DFT results

La4CrOS6 [Cm] | DFT (r2SCAN) | distance to the convex hull: 31 meV/atom | E_coh per atom: 5.74 eV atom⁻¹ | crystal density: 5.07 g cm⁻³
SbF5 (antimony pentafluoride) [C2/c] | r²SCAN+rVV10 | distance to the convex hull: 0.0 meV/atom | E_coh per atom: 3.64 eV atom⁻¹ | crystal density: 4.49 g cm⁻³ | DFT+SOC formation energy: -2.427 eV atom⁻¹
AgCoCl3 [C2/c] | r²SCAN+U+rVV10 | distance to the convex hull: 54 meV/atom | crystal density: 3.88 g cm⁻³
Ba2Ta6O15(TeO3)2 [C2/m] | DFT (r2SCAN) | distance to the convex hull: 0.0 meV/atom | E_coh per atom: 6.57 eV atom⁻¹ | crystal density: 7.12 g cm⁻³ | DFT+SOC formation energy: -2.820 eV atom⁻¹
AmBrCl [Pnma] | r²SCAN+rVV10 | distance to the convex hull: 0.0 meV/atom | E_coh per atom: 4.18 eV atom⁻¹ | crystal density: 7.63 g cm⁻³ | DFT+SOC formation energy: -2.296 eV atom⁻¹
SmHS [P-6m2] | DFT (r2SCAN) (remark: 4f levels left out) | distance to the convex hull: 0.0 meV/atom | crystal density: 6.24 g cm⁻³
BaGd2NiO5 [Immm] | r²SCAN+U | distance to the convex hull: 0.0 meV/atom | crystal density: 7.73 g cm⁻³
GaNbO4 [P2/c] | DFT (r2SCAN) | distance to the convex hull: 0.0 meV/atom | E_coh per atom: 6.00 eV atom⁻¹ | crystal density: 5.91 g cm⁻³
Rb2Pb2Te3 [C2/c] | r²SCAN+rVV10 | distance to the convex hull: 7 meV/atom | E_coh per atom: 3.00 eV atom⁻¹ | crystal density: 5.68 g cm⁻³ | DFT+SOC formation energy: -0.761 eV atom⁻¹
NaBa3Gd3Si6O20 [Ama2] | DFT (r2SCAN) | distance to the convex hull: 0.0 meV/atom | E_coh per atom: 6.47 eV atom⁻¹ | crystal density: 4.74 g cm⁻³
Cu3NiO(PO4)2 [P21/c] | r²SCAN+U | distance to the convex hull: 5 meV/atom | crystal density: 4.76 g cm⁻³
C18H12Cl2N2O4 [P-1] | r²SCAN+rVV10 | distance to the convex hull: 308 meV/atom | E_coh per atom: 5.20 eV atom⁻¹ | crystal density: 1.75 g cm⁻³